DFT results

Task: estimate the SevenNet-l3i5 (machine-learned potential) result for orthorhombic Cl3 Fe2 P3 Sb2 in Pmm2 (remark: doubtful: it relaxed to a cell whose proportions differ from the given one's by over 8%).
Answer: unit cell volume (Z = 1) 217.3 Å³

Task: estimate the PET-OMat-S (machine-learned potential) result for ScNbZn4 in F-43m.
Answer: unit cell volume 387.5 Å³ and number of atoms in the cell 24

Task: estimate the PBEsol result for CsCl-type RhMn.
Answer: unit cell volume (2 atoms) 26.66 Å³ and volume per atom 13.33 Å³

Q: What does r2SCAN give for Mg2CuGeO4 in Cm?
A: The unit cell volume is 164.2 Å³ and the number of atoms in the cell is 16.

Task: estimate the r2SCAN+U result for tetragonal zinc metavanadate in I4/mmm.
Answer: unit cell volume 974.5 Å³ and number of atoms in the cell 36

Q: What does HSEsol give for Ba3GaN3 in P21/c?
A: The unit cell volume (28 atoms) is 537.0 Å³.

Task: estimate the r2SCAN result for CuMoO4-III in P-1 (remark: not the ground state).
Answer: unit cell volume 133.5 Å³ and number of formula units Z 2

Task: estimate the PBE result for cubic Na1 Rb3 Te1 in Pm3̄m.
Answer: unit cell volume 354.8 Å³ and number of atoms in the cell 5

Task: estimate the r2SCAN result for orthorhombic Al1 As2 Ti5 Zr1 in Amm2.
Answer: unit cell volume 308.7 Å³ and number of atoms in the cell 18

Task: estimate the PBE result for monoclinic Hf3 O8 Si1 in C2/m.
Answer: unit cell volume 274.4 Å³, number of formula units Z 2 and volume per atom 11.43 Å³

Task: estimate the PBE result for fluorite titanium dioxide.
Answer: unit cell volume (Z = 4) 112.6 Å³ and volume per atom 9.379 Å³

Task: estimate the N12 result for L21 NbNi₂Ga.
Answer: unit cell volume (Z = 4) 207.1 Å³

Q: What does PET-OMat-S (machine-learned potential) give for MnRhNiSn in F-43m?
A: The unit cell volume (Z = 4) is 237.0 Å³ and the volume per atom is 14.81 Å³.

Task: estimate the HSE06 result for SrLu2O2F4 in P-3m1.
Answer: unit cell volume (Z = 1) 122.6 Å³

Task: estimate the r2SCAN result for tetragonal Au3 Cu12 Pd1 in P4/mmm.
Answer: unit cell volume (Z = 1) 205.6 Å³ and volume per atom 12.85 Å³

Task: estimate the HSE06 result for La₃Al₅O₁₂ garnet.
Answer: unit cell volume 1898 Å³ and number of atoms in the cell 160